Computed values

When LaGa<sub>3</sub>O<sub>3</sub> [P2<sub>1</sub>] is calculated with DFT-r2SCAN, the conventional cell volume is 1018 Å³ and the number of atoms in the cell is 70. We ran DFT-PBE on Ta<sub>4</sub>AlTe<sub>4</sub>Se<sub>4</sub> [F-43m] and found that its volume of the unit cell is 1338 Å³ and its number of atoms in the cell is 52. When Sr2MnWO6 [P2_1/c] is calculated with DFT-PBEsol (remark: not the ground state), the volume of the conventional unit cell is 251.9 Å³ and the number of formula units Z is 2. When InSn<sub>2</sub>I<sub>5</sub> [I4/mcm] is calculated with DFT-r2SCAN, the unit cell volume (Z = 4) is 1243 Å³ and the volume per atom is 38.85 Å³. When ScGe3 [Cmcm] is calculated with DFT-PBEsol, the volume of the conventional unit cell (16 atoms) is 287.4 Å³. We ran WC on Ba2MgS3 [Immm] and found that its cell volume is 328.1 Å³, its number of atoms in the cell is 12 and its volume per atom is 27.34 Å³. When pyrite-type PtN<sub>2</sub> is calculated with PET-MAD-S 1.6 (machine-learned potential), the cell volume V is 112.4 Å³ and the number of formula units Z is 4. We ran r2SCAN+rVV10 on Fr<sub>2</sub>NaAlI<sub>6</sub> [Fm-3m] and found that its volume of the unit cell is 1623 Å³, its number of atoms in the cell is 40 and its volume per atom is 40.58 Å³.